DFT results

Crystal; Symmetry; Theory; Result
InAl3P3As; Amm2; DFT-PBEsol; "volume of the unit cell 355.1 Å³; number of formula units Z 2"
HgCd2SSe2; P3m1; DFT (LDA); "volume of the conventional unit cell (Z = 1) 157.4 Å³; volume per atom 26.23 Å³"
tetragonal STO; I4/mcm, #140; DFT (LDA); "unit-cell volume (20 atoms) 230.1 Å³; volume per atom 11.50 Å³"
hexagonal Ru₃GaGe₂; P6₃/mmc, #194; DFT-r2SCAN; "unit-cell volume (12 atoms) 199.6 Å³; volume per atom 16.63 Å³"
trigonal Sr₃Ti₂RuO₉; P3̄m1, #164; DFT-r2SCAN; "cell volume V (15 atoms) 179.6 Å³; volume per atom 11.98 Å³"
cubic Sn₃Pb; Pm3̄m, #221; DFT-PBEsol; "unit cell volume (Z = 1) 109.5 Å³; volume per atom 27.38 Å³"
3C-aluminum nitride; -; WC; "unit cell volume 84.31 Å³; number of formula units Z 4"
trigonal SrInFeF₆; P3m1, #156; DFT-PBEsol; "cell volume V 122.4 Å³; number of atoms in the cell 9"
tetragonal AgAl₄; I4/m, #87; DFT-PBEsol; "unit cell volume 163.7 Å³; number of atoms in the cell 10"
Sr6ZrO8; Fm-3m; DFT-HSE06; "volume of the unit cell 1039 Å³; number of formula units Z 4; volume per atom 17.32 Å³"
orthorhombic La₃Pt₄Zn₂Cd₂; Imm2, #44; DFT-r2SCAN; cell volume (22 atoms) 481.0 Å³
triclinic C₂₂H₁₂Te₄; P1̄, #2; r2SCAN+rVV10+SOC; "unit cell volume 966.1 Å³; number of atoms in the cell 76; volume per atom 12.71 Å³"
L12 YIn₃; -; DFT-PBE; conventional cell volume (4 atoms) 100.7 Å³
orthorhombic RaNiO(O₂); Cmc2₁, #36; r2SCAN+U; "volume of the conventional unit cell 338.4 Å³; number of atoms in the cell 20"
orthorhombic Sm₂Ni₂Hg; Cmmm, #65; DFT-r2SCAN; unit cell volume (Z = 2) 208.1 Å³
triclinic Ag₈In₈SbTe₇S₇I; P1, #1; HSEsol; "unit cell volume (32 atoms) 922.6 Å³; volume per atom 28.83 Å³"
cubic ZnCd₃S₄; P4̄3m, #215; PET-OMAD-S (machine-learned potential); "cell volume 186.0 Å³; number of formula units Z 1"
Hf2MoHg; P4/mmm; DFT-r2SCAN; "cell volume V (4 atoms) 78.48 Å³; volume per atom 19.62 Å³"
monoclinic LuHfBO₅; C2/c, #15; DFT-r2SCAN; "volume of the unit cell 353.6 Å³; number of atoms in the cell 32"
tetragonal W₂VO₆; P4₂/mnm, #136; DFT-r2SCAN; "volume of the conventional unit cell 194.1 Å³; number of formula units Z 2; volume per atom 10.78 Å³"
cubic ordered Mg₀.₅Cd₀.₅; Pm3̄m, #221; DFT-r2SCAN; volume of the unit cell (2 atoms) 41.65 Å³
rhombohedral YAlH₆; R3̄m, #166; GAM; "unit cell volume (hexagonal axes, Z = 3) 215.3 Å³; volume per atom 8.969 Å³"
Hf2NiGeSi; C2/m; DFT-PBEsol; "conventional cell volume 312.2 Å³; number of atoms in the cell 20"
orthorhombic Sc₂AgCu; Cmcm, #63; DFT-PBEsol; volume of the conventional unit cell (Z = 4) 288.0 Å³